Calculated properties

Ga$_8$Sb$_{18}$Te$_{74}$ glass / r2SCAN with HSE06's shift (remark: a learned potential made the glass) / refractive index n at λ = 1550 nm 4.762
Mn2GaO4 in P4122 / r2SCAN+U / main component V$_{zz}$ of the EFG tensor at Ga 5.72 ×10²¹ V/m² / electric field gradient asymmetry η at the gallium nucleus 0.61 / abs(C$_Q$) for Ga 23.6 MHz / highest zero-field quadrupole resonance frequency of the Ga nuclei 12.5 MHz
A15 V3Pt in Pm-3n, +0.8% biaxial strain in the (001) plane / MEAM (force field) / wavenumber of the lowest-lying optical phonon at the Brillouin zone centre (negative if imaginary) 101.4 cm⁻¹
MgAl$_2$Te$_4$ in I$\bar{4}$2m, #121 / r2SCAN and r2SCAN+rVV10 / static dielectric constant 9